Computed values

orthorhombic CsLa2Ir2Si7 (space group #63); PBEsol; magnetic moment per formula unit 0.00 μB
orthorhombic Cu2SiTe3 (space group #44); HSE06; magnetic moment per formula unit 0.00 μB